First-principles data

Compound, Symmetry, Case, Theory, Remark, Result
Ca2NF, "Fd-3m, no. 227", "fluorine self-interstitial (F_i), in the growth that favours it most", r2SCAN with HSE06 band edges, -, formation energy with Fermi level at valence band top (charge -1) 1.37 eV
Sr3Mn2VO9, "P2/c, no. 13", -, r2SCAN+U shifted to the HSE06 gap, -, refractive index at 589 nm (at 24° from c) 2.98; refractive index at 589 nm (along b) 3.21; refractive index at 589 nm (at 24° from a) 3.49
C14H9IN4O2, "P-1, no. 2", -, r2SCAN+rVV10, -, "electrons per atom (filled shells, C 2p) 2.8; band centre from the valence band top (filled shells, C 2p) -4.95 eV; electrons per atom (filled shells, H 1s) 0.7; band centre from the valence band top (filled shells, H 1s) -6.12 eV; electrons per atom (filled shells, O 2p) 4.3; band centre from the valence band top (filled shells, O 2p) -3.96 eV"
SrLa3Bi4, "P2/c, no. 13", -, r2SCAN+rVV10, -, resistivity times mean free path along worst axis 40.8 ×10⁻¹⁶ Ω m²
amorphous Zn28.2Hf7.3Sn7.3O57.3, -, -, r2SCAN+rVV10, a learned potential made the glass, mean Born charge (Hf) 4.93 e; mean Born charge (O) -2.20 e; mean Born charge (Sn) 4.02 e; mean Born charge (Zn) 2.17 e
ZnFeGeO4, "P4122, no. 91", -, r2SCAN+U, -, volume 11 Å³/atom
Sr2Ir4GaSi3, "P-4m2, no. 115", -, r²SCAN, -, width of hyperbolic range 0.00 eV; mean interband ε2 from 800 to 2500 nm 35
aluminate sodalite Cd4Al6O12S, -, electron carriers, HSE06 with spin–orbit coupling, -, Seebeck coefficient at 300 K (doping 1e+18 per cm³) -377 μV/K; Seebeck coefficient at 300 K (doping 1e+19 per cm³) -188 μV/K; Seebeck coefficient at 300 K (doping 1e+20 per cm³) -57 μV/K